Simulation summary

When Ba4AuN [Cmcm, no. 63] is calculated with DFT (r2SCAN), the unscreened free-carrier plasma energy ħω_p is 1.71 eV, the lowest of the three principal unscreened plasma energies is 1.55 eV, the lowest plasmon excitation energy is 6.11 eV, the solar energy absorption of an opaque layer is 60 %, the visible light transmittance of a 10 nm film is 56 % and the hyperbolic spectral bandwidth Δ(ħω) is 0.00 eV. We ran TM on P-site As in Mg<sub>3</sub>Pb<sub>3</sub>P<sub>2</sub>TeO<sub>14</sub> [#150] (1 in 4) (remark: doubtful: it includes the strain energy of another functional's geometry) and found that its ΔE<sub>sub</sub> is 3.83 eV.